Computed values

PET-OMAD-S (machine-learned potential) gives InTlS₂ [R3m, No. 160] a volume of the unit cell (hexagonal axes, 12 atoms) of 281.2 Å³.
HSEsol gives V₆O₁₃ [C2/m, No. 12] a volume of the unit cell of 421.0 Å³ and a number of formula units Z of 2.